DFT results

SbOF3 [Cmc21]
functional: the Bethe-Salpeter equation (on r2SCAN's bands)
binding energy of the lowest singlet exciton by the Bethe-Salpeter equation: 1.220 eV
height of the first bright exciton above the lowest singlet: 243 meV
total oscillator strength of the first bright exciton: 0.18 per nm³
best-polarised oscillator strength of the first bright exciton: 0.5 per nm³
height of the lowest singlet exciton above the lowest triplet: 265.3 meV

CaCu3Co4O12 [Im-3]
functional: a learned potential, Reuss's bound at 300 K, on a structure that the potential relaxed and DFT didn't
Reuss bulk modulus at 300 K by a learned potential: 209.8 GPa